Calculated properties

When (H3O)Nd(SO4)2 (P21/c) is calculated with r2SCAN+rVV10, the m*_DOS,h is 14 mₑ, the 300 K effective density of valence-band states N_V is 1.3e+21 cm⁻³ and the energy spacing of the two uppermost valence bands is 0.00 eV. When GdSeCl (Pmmn) is calculated with r2SCAN+rVV10, the m*_DOS,h is 2.2 mₑ, the 300 K effective density of valence-band states N_V is 8.4e+19 cm⁻³ and the splitting between the top valence band and the next same-spin band is 0.00 eV. When TlTaOCl4 (C2) is calculated with r2SCAN+rVV10, the m*_DOS,h is 1.0 mₑ, the 300 K effective density of valence-band states N_V is 2.5e+19 cm⁻³ and the energy spacing of the two uppermost valence bands is 0.72 eV. When USn2Cl8 (C2/m) is calculated with r2SCAN+rVV10, the m*_DOS,h is 12 mₑ, the 300 K effective density of valence-band states N_V is 9.8e+20 cm⁻³ and the splitting between the top valence band and the next same-spin band is 0.08 eV. We ran r2SCAN+rVV10 on GaAlSe3 (Cmc2_1) and found that its m*_DOS,h is 2.0 mₑ, its 300 K effective density of valence-band states N_V is 6.9e+19 cm⁻³ and its energy spacing of the two uppermost valence bands is 0.15 eV. We ran r2SCAN+rVV10 on CsP15 (P-1) and found that its m*_DOS,h is 4.7 mₑ, its 300 K effective density of valence-band states N_V is 2.5e+20 cm⁻³ and its energy spacing of the two uppermost valence bands is 0.07 eV. When Sc(SH)S (Cmc2_1) is calculated with r2SCAN+rVV10, the m*_DOS,h is 0.90 mₑ, the 300 K effective density of valence-band states N_V is 2.1e+19 cm⁻³ and the energy spacing of the two uppermost valence bands is 0.16 eV.